{"formula": "3R-Nb₂CS₂", "xc": "r²SCAN", "unit cell volume (hexagonal axes, Z = 3) [Å³]": 248.8}